Task: estimate the r2SCAN+U and HSE06 result for Al₄Mn₁₃Sb₂Si₂O₂₈ [C2/m, No. 12].
Answer: static dielectric constant 10.4

Task: estimate the DFT-PBEsol result for Mg₄SSeTe₂ [Cm, No. 8].
Answer: static dielectric constant 7.8

Task: estimate the r2SCAN and HSE06 result for CuTmB₅O₁₀ [Ibam, No. 72].
Answer: static dielectric constant 6.9

Task: estimate the DFT-r2SCAN result for In₂Zn₅S₈ [I4̄m2, No. 119].
Answer: static dielectric constant 9.4

Task: estimate the DFT-PBEsol result for AgLaCa₂F₈ [I4/mmm, No. 139].
Answer: static dielectric constant 9.3

Q: What does r2SCAN+U and HSE06 give for MnP₂O₇ [P1̄, No. 2]?
A: The static dielectric constant is 8.1.

Q: What does r2SCAN+U and HSE06 give for Rh₃FeZn₂O₈ [R3̄m, No. 166]?
A: The static dielectric constant is 11.9.

Task: estimate the DFT-r2SCAN result for KInW₂O₈ (potassium indium double tungstate) [P3̄m1, No. 164].
Answer: static dielectric constant 6.2

Q: What does DFT-PBEsol give for Cs₃PS₃ [R3m, No. 160] (-1.5% strain applied along the [11̄00] axis)?
A: The static dielectric constant is 9.3.

Task: estimate the PBEsol+U result for LiMnVF6 [P42nm].
Answer: static dielectric constant 8.0

Q: What does DFT-r2SCAN give for Ca₄SbAsO [I4mm, No. 107]?
A: The static dielectric constant is 18.4.